Task: estimate the r2SCAN+U result for Sr₂NiSbO₆ (C2/m).
Answer: net moment 1.0 μB per formula unit

Q: What does HSEsol give for L12 Mn3Ge (Pm-3m) (remark: other calculations of this phase find no net moment)?
A: The total spin moment is 12.67 μB per formula unit.

Task: estimate the DFT-r2SCAN result for IrCuSi2 (P21/m).
Answer: net magnetic moment 0.00 μB/formula unit

Q: What does r2SCAN+D4 give for Sb₂Te₃ (antimony telluride) (P4/nmm)?
A: The magnetic moment per formula unit is 0.00 μB.

Q: What does r2SCAN+rVV10 give for KAg₃ZnS₃ (P-6c2)?
A: The net magnetic moment is 0.00 μB/formula unit.

Q: What does r2SCAN+rVV10 give for Sr2OTe (P4/nmm)?
A: The magnetic moment per formula unit is 0.00 μB.

Q: What does DFT-r2SCAN give for NaYMgWO₆ (P2₁)?
A: The total spin moment per formula unit is 0.00 μB.

Q: What does DFT-r2SCAN give for Eu2SnO4 (Pbam)?
A: The magnetic moment is 13.9 μB per formula unit.

Task: estimate the DFT-r2SCAN result for Sr₂Cr₃As₂O₂ (I4/mmm).
Answer: total spin moment 0.00 μB/formula unit

Task: estimate the DFT-r2SCAN result for HgGe₂O₅ (C2/c).
Answer: total magnetic moment 0.00 μB/formula unit

Task: estimate the DFT-HSE06 result for Cs₄CdFeF₈ (Cmmm) (remark: another spin order may be lower).
Answer: total spin moment 4.00 μB/formula unit

Task: estimate the DFT-r2SCAN result for LiGdS₂ (I4₁/amd).
Answer: magnetic moment per formula unit 0.00 μB

Q: What does DFT-HSE06 give for CePd2In (P63/mmc)?
A: The magnetic moment is 0.77 μB per formula unit.

Q: What does r2SCAN+rVV10 give for BaSrS₂ (R-3m)?
A: The total spin moment is 0.00 μB per formula unit.

Task: estimate the DFT-r2SCAN result for CaNiGa₃Ge (I4mm).
Answer: net moment 0.00 μB/formula unit

Task: estimate the r2SCANh result for AuIn₅Se₈ (P-42m).
Answer: magnetic moment per formula unit 0.00 μB